Crystal  Space group  Theory  Remark  Total magnetic moment [μB per formula unit]
LiTi3O6  Cm  r²SCAN  the magnetic order is undecided  1.0
Fe6AlSi  R-3m, #166  DFT-LDA  another spin order may be lower  10.99
RbNaBe2P2  P-3m1, #164  r²SCAN  -  0.00
L12 Ni3Mn  Pm-3m, #221  GGA-PBEsol  -  4.53